DFT results

Crystal & Space group & Theory & Result \\
\hline
YNiBC & P4/nmm & r²SCAN & unit cell volume (8 atoms) 96.32 Å³ \\
ZrFe3Co2 & Imm2, No. 44 & HSE & unit cell volume 167.7 Å³; number of formula units Z 2; volume per atom 13.98 Å³ \\
Sc2SbS & R-3m, No. 166 & GGA-PBEsol & unit cell volume (hexagonal axes, 12 atoms) 245.3 Å³ \\
GaAl4P4As & I-4, No. 82 & GFN1-xTB (tight binding) & unit cell volume 432.0 Å³; number of formula units Z 2; volume per atom 21.60 Å³ \\
Mo4AlS8 & I-4m2, No. 119 & r²SCAN & unit cell volume (Z = 2) 468.4 Å³; volume per atom 18.01 Å³ \\
stannite-type copper zinc silicon sulfide & - & HSE & unit cell volume 291.9 Å³; number of atoms in the cell 16 \\
Si4SnGe3 & Fmm2 & GGA-PBE & unit cell volume 745.4 Å³; number of formula units Z 4 \\
Pb7CuSn24Te32 & R3m & r²SCAN & unit cell volume (hexagonal axes, 192 atoms) 6397 Å³; volume per atom 33.32 Å³ \\
Au2Ta12N11 & P6_3/mmc, No. 194 & r²SCAN & unit cell volume 579.0 Å³; number of atoms in the cell 50 \\
HfVSi4 & Pm, No. 6 & r²SCAN+D3(BJ) & unit cell volume 85.67 Å³; number of formula units Z 1; volume per atom 14.28 Å³ \\
In2Ga3AlN6 & Cm, No. 8 & GGA-PBEsol & unit cell volume (24 atoms) 299.7 Å³ \\
SrSnP2O8 & C2/m, No. 12 & SevenNet-l3i5 (machine-learned potential) & unit cell volume 334.7 Å³; number of formula units Z 2; volume per atom 13.95 Å³ \\